With SCAN, we obtain for α-MnS a cell volume V (Z = 4) of 136.8 Å³ and a volume per atom of 17.10 Å³.
Calculations on Al$_{8}$MoW$_{2}$ in C2/m, No. 12 with DFT (r2SCAN) yield a volume of the conventional unit cell (22 atoms) of 328.0 Å³.
With DFT-LDA, we obtain for CaLuS$_{2}$ in R$\bar{3}$m, No. 166 a volume of the unit cell (hexagonal axes, Z = 3) of 235.4 Å³.
Calculations on Fe$_{3}$Mo in Pm$\bar{3}$n, No. 223 with PET-OMat-S (machine-learned potential) yield a cell volume (8 atoms) of 99.92 Å³.
With rev-vdW-DF2, we obtain for BiF$_{4}$ in P1, No. 1 (remark: doubtful: it relaxed to a cell whose proportions differ from the given one's by over 8%) a conventional cell volume (Z = 2) of 148.0 Å³.
Calculations on Ta2NbRu2Cu in P4mm with DFT (r2SCAN) yield a unit cell volume of 93.45 Å³ and a number of formula units Z of 1.
Calculations on CdSeTe$_{2}$Zn$_{2}$ in Cm, No. 8 with DFT (PBEsol) yield a unit cell volume of 333.7 Å³, a number of formula units Z of 2 and a volume per atom of 27.81 Å³.
With CHGNet 0.3.0+D3(BJ) (machine-learned potential), we obtain for Lu2NbVO8 in C2 a unit cell volume (24 atoms) of 280.0 Å³.
With r²SCAN+U, we obtain for Y11CuW12O48 in C2/m a unit cell volume of 1871 Å³, a number of atoms in the cell of 144 and a volume per atom of 12.99 Å³.
Calculations on BiIn$_{2}$Sb in I$\bar{4}$2d, No. 122 with DFT (r2SCAN) yield a volume of the conventional unit cell of 590.0 Å³ and a number of atoms in the cell of 16.
With SCAN, we obtain for As$_{4}$Ga$_{3}$In in P$\bar{4}$m2, No. 115 a cell volume of 192.3 Å³ and a number of formula units Z of 1.
Calculations on BiInMnZr$_{6}$ in P$\bar{6}$, No. 174 with DFT (r2SCAN) yield a volume of the unit cell (9 atoms) of 197.3 Å³.
Calculations on Cu$_{2}$InLuTe$_{4}$ in I$\bar{4}$, No. 82 with DFT (r2SCAN) yield a cell volume (Z = 2) of 500.0 Å³ and a volume per atom of 31.25 Å³.
With DFT (PBEsol), we obtain for Ta2MoSi6 in C222 a volume of the conventional unit cell of 251.6 Å³, a number of atoms in the cell of 18 and a volume per atom of 13.98 Å³.
Calculations on Pd$_{3}$S$_{3}$Se$_{2}$Te in P3m1, No. 156 with r²SCAN+rVV10+SOC yield a volume of the conventional unit cell (Z = 1) of 172.1 Å³.
Calculations on BiO$_{4}$Ru in Fdd2, No. 43 with DFT (r2SCAN) yield a conventional cell volume (48 atoms) of 613.4 Å³ and a volume per atom of 12.78 Å³.
Calculations on AlHf$_{2}$RbS$_{6}$ in P4/mmm, No. 123 with DFT (PBE) yield a unit-cell volume of 257.8 Å³ and a number of atoms in the cell of 10.
With DFT-LDA, we obtain for CuIn$_{3}$S$_{3}$Te$_{2}$ in P$\bar{6}$2m, No. 189 a unit cell volume of 287.4 Å³ and a number of formula units Z of 1.
With DFT (PBEsol), we obtain for Mg$_{6}$SSe$_{5}$ in P$\bar{6}$2m, No. 189 a cell volume V of 238.0 Å³ and a number of formula units Z of 1.
Calculations on NiPt$_{2}$Te$_{6}$ in R$\bar{3}$, No. 148 with rMS-RPBEl yield a conventional cell volume (hexagonal axes, 27 atoms) of 645.8 Å³ and a volume per atom of 23.92 Å³.
With DFT (r2SCAN), we obtain for In$_{3}$O$_{6}$Y in P1, No. 1 a unit cell volume of 1085 Å³ and a number of formula units Z of 8.
Calculations on FFeI in P4$_{2}$/mmc, No. 131 with r²SCAN+U yield a conventional cell volume of 131.8 Å³, a number of atoms in the cell of 6 and a volume per atom of 21.97 Å³.
Calculations on SnY$_{2}$Zn$_{5}$ in Cmcm, No. 63 with DFT (r2SCAN) yield a unit cell volume (Z = 4) of 621.1 Å³ and a volume per atom of 19.41 Å³.
With BEEF-vdW, we obtain for Ge$_{8}$Si$_{3}$Sn in P3m1, No. 156 a unit cell volume (Z = 1) of 290.2 Å³.
With DFT (r2SCAN), we obtain for Ti2Ru in Fmmm a volume of the conventional unit cell of 182.6 Å³ and a number of atoms in the cell of 12.
With DFT (r2SCAN), we obtain for Ga$_{2}$GeLi$_{2}$S$_{6}$ in Fdd2, No. 43 a conventional cell volume of 1921 Å³, a number of atoms in the cell of 88 and a volume per atom of 21.83 Å³.
Calculations on Hf$_{2}$N in P$\bar{3}$m1, No. 164 with DFT (r2SCAN) yield a unit cell volume of 46.50 Å³ and a number of formula units Z of 1.
Calculations on As$_{4}$B$_{2}$InSc in I$\bar{4}$2m, No. 121 with DFT (r2SCAN) yield a volume of the conventional unit cell (Z = 2) of 311.8 Å³.
With r²SCANh, we obtain for As$_{2}$O$_{5}$ in P2$_{1}$2$_{1}$2$_{1}$, No. 19 a volume of the conventional unit cell of 339.1 Å³ and a number of atoms in the cell of 28.
Calculations on Al$_{4}$Ge$_{2}$RhY in R$\bar{3}$m, No. 166 with DFT (r2SCAN) yield a cell volume V (hexagonal axes, Z = 3) of 458.6 Å³.
With DFT (r2SCAN), we obtain for MgMoO$_{4}$ in P$\bar{1}$, No. 2 a volume of the unit cell (12 atoms) of 212.4 Å³ and a volume per atom of 17.70 Å³.
Calculations on CdCu$_{2}$ in I4/mmm, No. 139 with DFT (PBE) yield a unit-cell volume of 89.22 Å³ and a number of formula units Z of 2.